| formula | system | method | theoretical fundamental band gap from G₀W₀ [eV] |
|---|---|---|---|
| beta-distrontium silicate | atoms: as cut | G0W0 from r2SCAN | 7.50 |